P63/mmc RhTe(10-10) on I-42d CuAlSe2(110) was studied in r²SCAN+rVV10 with HSE06 band edges (remark: this method failed a lab check: a barrier's change between two metals on one substrate), where its n-type Schottky barrier equals 1.24 eV and its p-type Schottky barrier equals 1.07 eV. Within r²SCAN+rVV10 with HSE06 band edges, a CoGa(110)/silver tetrafluoroaurate (110) Schottky contact (remark: this method failed a lab check: a barrier's change between two metals on one substrate) is found to have an n-type Schottky barrier of 1.41 eV and a p-type Schottky barrier of 0.89 eV. a molybdenum(100)/barium hexafluorostannate (10-10) Schottky contact was studied in r²SCAN+rVV10 with HSE06 band edges (remark: this method failed a lab check: a barrier's change between two metals on one substrate), where its n-type Schottky barrier equals 1.38 eV and its p-type Schottky barrier equals 6.37 eV. Within r²SCAN+rVV10 with HSE06 band edges, a cubic niobium nitride (100)/yttrium nitride (100) Schottky contact (remark: this method failed a lab check: a barrier's change between two metals on one substrate) is found to have an n-type Schottky barrier of -0.24 eV and a p-type Schottky barrier of 1.31 eV. Within r²SCAN+rVV10 with HSE06 band edges, a nickel antimonide (0001)/zinc phosphide (101) Schottky contact (remark: this method failed a lab check: a barrier's change between two metals on one substrate) is found to have an n-type Schottky barrier of 0.78 eV and a p-type Schottky barrier of 0.39 eV. a niobium arsenide (001)/RuGe(100) Schottky contact was studied in r²SCAN+rVV10 with HSE06 band edges (remark: this method failed a lab check: a barrier's change between two metals on one substrate), where its n-type Schottky barrier equals 0.34 eV. Within r²SCAN+rVV10 with HSE06 band edges, a niobium-germanium(100)/Ca3VN3(100) Schottky contact (remark: this method failed a lab check: a barrier's change between two metals on one substrate) is found to have an n-type Schottky barrier of 0.894 eV and a p-type Schottky barrier of 1.01 eV. Within r²SCAN with hybrid band edges, an amorphous Si0.7Tb0.3O1.13N0.48 gate dielectric on gallium nitride (remark: a learned potential made the glass; this method failed a lab check: barrier for electrons; 4f levels left out) is found to have a CBO (Si0.7Tb0.3O1.13N0.48 − GaN) of 2.65 eV.